Computed values

We ran EAM (force field) on tetragonal AgZr2 (space group I4/mmm, no. 139) (remark: doubtful: it relaxed to a cell whose proportions differ from the given one's by over 8%) and found that its cell volume V (6 atoms) is 128.4 Å³.
We ran DFT-LDA on tetragonal PdCo2Fe (space group P4/mmm, no. 123) and found that its cell volume V (4 atoms) is 45.52 Å³.
We ran r2SCAN+rVV10 on orthorhombic In2Ca3P4 (space group Pnnm, no. 58) and found that its cell volume V (Z = 2) is 426.1 Å³.
When orthorhombic CdLi2GeSeS3 (space group Pmn2_1, no. 31) is calculated with HSE06+D3, the cell volume V (Z = 2) is 334.7 Å³ and the volume per atom is 20.92 Å³.